Calculated properties

Calculations on Ba1 Mg1 Na2 O8 P2 in P-3m1 with DFT-r2SCAN yield a formation enthalpy of -2.80 eV per atom. With DFT-r2SCAN, we obtain for Ag1 Co3 La6 in P21/m a formation enthalpy of -0.01 eV per atom. With r²SCAN and r²SCAN+rVV10, we obtain for S1 Se2 in P1 (remark: signs depend on the cell's orientation) an electro-optical coefficient r42 of -0.46 pm/V, an electro-optical coefficient r23 of -0.36 pm/V, an electro-optical coefficient r13 of -0.30 pm/V, an electro-optical coefficient r63 of 0.30 pm/V, an electro-optical coefficient r62 of -0.28 pm/V and an electro-optical coefficient r21 of 0.27 pm/V. Calculations on Au8In2Al in Immm with DFT-r2SCAN yield a partial DOS of Au 5d states at EF per eV and Au atom of 0.079, a partial DOS of In 5s states at EF per eV and In atom of 0.12, a partial DOS of In 5p states at EF per eV and In atom of 0.40 and a partial DOS of Al 3p states at EF per eV and Al atom of 0.31. Calculations on Bi substituting for Ge in orthorhombic GeS in Pnma (1 in 16) with DFT-HSE06 yield a calculated largest gap near EF of 1.055 eV and a calculated energy gap between occupied and unoccupied states of 0.000 eV. Experiment gives undoped GeS (Pnma) a band gap of 1.8 eV (300 K). With DFT-r2SCAN, we obtain for a (0001)-oriented surface of Ir1 O6 Sr1 Te1 in P312 (top layer half a plane of IrTe, then 3 O, from the bulk band edges) a surface ionization potential of 5.61 eV. Calculations on CoInSn3 in C2/m with DFT-r2SCAN yield a DOS at the Fermi level of 0.41 per eV per atom. Calculations on Ga2AtBr in C2/m with r²SCAN+rVV10 yield a first-neighbor distance r(Ga–Ga) of 2.43 Å, a nearest-neighbour bond length d(Ga–Br) of 2.56 Å and a nearest-neighbour bond length d(Ga–At) of 2.85 Å. Calculations on beta-Mo2N with DFT-r2SCAN yield a real permittivity ε′ at 633 nm of 9.5 and an imaginary part of the relative permittivity at 633 nm of 25. Calculations on AlCrS3 in Pnma with DFT-r2SCAN yield a spacing between the uppermost valence band and the next one of like spin of 0.08 eV. Calculations on Mn1 Se4 Ta2 in C2/m with DFT-HSE06 yield a calculated VBM–CBM gap of 0.00 eV. With DFT-r2SCAN, we obtain for K3 S4 Sb1 in I-43m a powder d_eff of 10.5 pm/V, a maximum second-order NLO coefficient d for co-polarized fundamental and SH waves of 14.4 pm/V, an index of refraction (n) of 1.949 and a Miller's ratio of 0.480 pm/V. Calculations on the (100) surface of MnCoAs in F-43m with DFT-r2SCAN yield a surface energy of 1.60 J/m^2. With r²SCAN with HSE06 band edges, we obtain for a V_O center in Cd7 Mg1 O8 in P3m1 (1b site (1/3, 2/3, 0.89)) (remark: further charges may be stable; Its formation energy is below zero at every Fermi level, so either the crystal takes up this defect in bulk, or a competing phase that would limit it isn't listed) a (0/2+) defect level above the top of the valence band of 1.05 eV and a (0/2+) defect level below the bottom of the conduction band of 0.41 eV. With DFT-PBEsol, we obtain for Mg3Cd5S5Te3 in P3m1 a mean atomic volume of 27.3 Å^3/atom. Calculations on Ag7 Cd1 in Fmmm with DFT-r2SCAN yield a D(E) averaged from about 0.2 eV below to about 0.2 eV above EF of 0.258 states/eV per atom, a Voigt–Reuss–Hill shear modulus of 27.98 GPa, an E_Hill of 76.75 GPa, a polycrystalline Poisson's ratio ν (Hill average) of 0.371, a longitudinal sound velocity vl (polycrystalline) of 3.657 km/s and an isotropic aggregate VS of 1.654 km/s. With r²SCAN with HSE06 band edges, we obtain for a Mg_Be center in Be1 Mg1 P4 Sn2 in I-4 (at the chemical potential limit most favorable to the defect) a formation energy (EF = Eg/2) of 0.05 eV. With DFT-r2SCAN, we obtain for B2 Ca1 O6 Zr1 in R-3 (300 K) a 3rd-order/2nd-order force ratio in percent for thermal displacements with classical statistics of 14, a four-phonon percentage of the total scattering rate of heat-carrying phonons of 5 and a 100 × κC/(κP + κC) of 4. With r²SCAN+U, we obtain for Mn1 O6 Sb1 Zn2 in P21/m (remark: Some of its fitted couplings may be false, so none of these values can be relied on) an average manganese spin moment with its induced spin polarisation included of 4 μ_B. With r²SCAN shifted to the HSE06 gap, we obtain for Ca1 In2 S4 in Cccm a lowest photon energy with direct absorption coefficient α_dir ≥ 1 μm⁻¹ of 3.28 eV, a calculated optical absorption onset relative to Eg of 0.17 eV, a lowest photon energy with direct absorption coefficient α_dir ≥ 10 μm⁻¹ of 3.77 eV, an α at 589 nm (direct transitions only) of 0.00 per μm and an ideal solar conversion efficiency of a 0.5 micron thick PV cell without phonon-assisted absorption of 2.3 %. With DFT-r2SCAN, we obtain for Co2 H6 Hf1 Zr1 in Amm2 a mean Bader basin volume V_Bader of Hf of 12.2 Å³, a mean Bader basin volume V_Bader of Zr of 12.3 Å³, a mean Bader basin volume V_Bader of Co of 12.3 Å³ and a mean Bader basin volume V_Bader of H of 4.9 Å³. With r²SCAN+U and HSE06, we obtain for F6 Mn1 Zn1 in R-3 a high-frequency dielectric constant of 2.71, an ionic contribution to the dielectric constant of 3.80, an index of refraction (n) of 1.65, a birefringence of 0.023, an optical reflectivity at photon energies below Eg of 0.060 and an αe of 8.12 Å³ per formula unit. Calculations on Cu2TlAlSeS3 in P1 with HISS yield a calculated lowest direct band-gap energy E_dir of 1.762 eV. With DFT-r2SCAN, we obtain for Ag2 B1 Pt2 in P4/mbm a DOS at the Fermi level of 0.13 per eV per atom.